Computed values

Formula & Symmetry & Case & Functional & Remark & Result & experiment \\
\hline
BiPtTe & Pmn2_1, #31 & - & HSE06 & - & calculated band gap 0.00 eV & BiPtTe (pyrite type): band gap 0 eV (a metal, no gap) \\
monolayer MoS2 on Pb(111) & - & - & r2SCAN+rVV10 with HSE06 band edges & this method failed a lab check: a barrier's change between two contacts, against spectra & electron barrier 0.297 eV; hole barrier 1.781 eV & - \\
Ag3Mg4Mo6O24 & P-1, #2 & - & r2SCAN & - & elastic constant (C44) 30.3 GPa; elastic constant (C55) 24.3 GPa; elastic constant (C66) 22.0 GPa; elastic constant (C14) -7.3 GPa; elastic constant (C15) -4.6 GPa; elastic constant (C16) -7.4 GPa & - \\
VSb2 & I4/mcm & -1% biaxial strain in the (110) plane & r2SCAN & - & lowest optical phonon at the zone centre (negative if imaginary) 111.6 cm⁻¹ & - \\